DFT results

PET-MAD-S 1.6 (machine-learned potential) predicts that GaY$_{5}$N$_{6}$ (space group #38) has a cell volume of 388.8 Å³ and a number of formula units Z of 2.

r2SCAN gives Ba$_{6}$Ca$_{4}$V$_{6}$O$_{25}$ (space group #147) a unit cell volume (Z = 1) of 644.9 Å³.

SevenNet-l3i5 (machine-learned potential) gives TiPb$_{3}$O$_{6}$ (space group #123) a unit cell volume of 143.0 Å³, a number of formula units Z of 1 and a volume per atom of 14.30 Å³.

PBEsol gives Hg2AsI (space group P3m1) a unit-cell volume of 116.1 Å³, a number of formula units Z of 1 and a volume per atom of 29.04 Å³.

EAM (force field) predicts that Cu$_{4}$Ni (space group #87) has a cell volume V of 116.6 Å³ and a number of atoms in the cell of 10.

rev-vdW-DF2 predicts that TaRuRhCu (space group #99) has a cell volume (4 atoms) of 57.06 Å³ and a volume per atom of 14.27 Å³.

r2SCAN predicts that SrCu$_{2}$F$_{6}$ (space group #15) has a cell volume of 485.6 Å³ and a number of formula units Z of 4.

PBEsol gives DyAgSb$_{2}$ (space group #129) a cell volume of 187.5 Å³ and a number of formula units Z of 2.

r2SCAN predicts that Ba$_{6}$Gd$_{2}$Te$_{3}$O$_{18}$ (space group #166) has a volume of the conventional unit cell (hexagonal axes) of 1322 Å³ and a number of formula units Z of 3.

PBEsol gives Y2Sc3GaN6 (space group P3m1) a unit cell volume of 142.8 Å³ and a number of formula units Z of 1.

PBE predicts that RuSb$_{4}$ (space group #14) has a cell volume of 258.1 Å³, a number of formula units Z of 2 and a volume per atom of 25.81 Å³.

EAM (force field) gives Ta3Mo5 (space group I4/mmm) a volume of the conventional unit cell (16 atoms) of 262.3 Å³ and a volume per atom of 16.40 Å³.

r2SCAN gives K$_{3}$BP$_{2}$ (space group #15) a volume of the unit cell (Z = 4) of 695.3 Å³.

PBEsol gives Ir4Rh6NiPt3 (space group P1) a unit-cell volume of 193.0 Å³ and a number of atoms in the cell of 14.

PBEsol predicts that LaV$_{2}$CoIr (space group #63) has a conventional cell volume (Z = 4) of 342.5 Å³ and a volume per atom of 17.12 Å³.

PBEsol gives Nb$_{5}$W$_{4}$Co (space group #123) (remark: not the ground state; doubtful) a volume of the unit cell (10 atoms) of 160.0 Å³ and a volume per atom of 16.00 Å³.